Calculated properties

formula & symmetry & theory & result \\
\hline
Mg$_{2}$CuAu$_{8}$ & Immm & r2SCAN & unscreened plasma energy of the conduction electrons 6.34 eV; smallest eigenvalue of the unscreened plasma frequency tensor 5.63 eV; negative of the ratio of the real to the imaginary part of the permittivity at 633 nm 1.7; solar absorptance α$_{s}$ (opaque) 23 %; luminous transmittance of a 10 nm thick film 37 %; hyperbolic spectral bandwidth Δ(ħω) 0.00 eV \\
WCr$_{4}$Ir & F$\bar{4}$3m & r2SCAN & unscreened plasma energy of the conduction electrons 3.69 eV; smallest eigenvalue of the unscreened plasma frequency tensor 3.59 eV; energy of the lowest-lying plasmon 12.82 eV; negative of the ratio of the real to the imaginary part of the permittivity at 633 nm 0.14; solar absorptance α$_{s}$ (opaque) 33 %; luminous transmittance of a 10 nm thick film 10 % \\